Simulation summary

YNbSi (P4/nmm, tetragonal); r2SCAN; shear modulus G: 54.7 GPa; modulus of elasticity in tension: 140 GPa; Poisson's ratio (μ): 0.28; crystal density: 5.57 g/cm^3; bulk modulus of elasticity: 106 GPa; universal elastic anisotropy (AU): 2.9